Computed values

scandium titanium gold oxide Sc2TiAuO [P4/mmm] / r2SCAN / absorption cross section per unit volume of a small sphere in water from 400 to 700 nm 20 μm²/μm³ / absorption cross section per unit volume of a small sphere in water from 700 to 1350 nm 5.5 μm²/μm³
aluminum uranium oxide Al2UO6 [C2/m] / r2SCAN / m_h* along b 0.92 m0 / effective mass of holes at 2° to the c-axis 3.3 m0 / effective hole mass along a direction tilted 2° from the normal to the b–c plane 7.2 m0
P2O5 [Pmn21], (010) surface / r2SCAN+rVV10 / γ_surf 0.13 J m-2
calcium tin oxide Ca2SnO4 [Pbam], hole transport / r2SCAN with spin–orbit coupling / maximum power factor per unit relaxation time (PF/τ) at 300 K 33 ×10¹⁰ W/(m K² s) / maximum power factor per unit relaxation time (PF/τ) at 600 K 45 ×10¹⁰ W/(m K² s) / maximum power factor per unit relaxation time (PF/τ) at 900 K 46 ×10¹⁰ W/(m K² s)